Simulation summary

Calculations on MnGe(P$_{2}$O$_{7}$)$_{2}$ (space group #1) with r2SCAN+U yield a conventional cell volume (20 atoms) of 237.4 Å³ and a volume per atom of 11.87 Å³.

Calculations on AlGeTe$_{3}$ (space group #148) with r2SCAN+D4 yield a unit cell volume (hexagonal axes) of 893.7 Å³ and a number of atoms in the cell of 30.

With SevenNet-0 (machine-learned potential), we obtain for Ba$_{2}$La$_{2}$O$_{5}$ (barium lanthanum oxide) (space group #123) a unit cell volume (9 atoms) of 188.5 Å³.

Calculations on WHfO$_{4}$ (tungsten hafnium oxide) (space group #113) with PBE yield a unit-cell volume (12 atoms) of 145.9 Å³.